First-principles data

- Sc2AgAl in P4/mmm, No. 123: GGA-PBEsol DOS near E_F (about ±0.2 eV) 0.689 states/eV per atom, average Fermi velocity 3.102 10⁵ m/s, Hill-averaged shear modulus G_H 37.69 GPa, VRH Young's modulus 98.59 GPa, stiffness matrix element C11 110.5 GPa, stiffness matrix element C12 62.19 GPa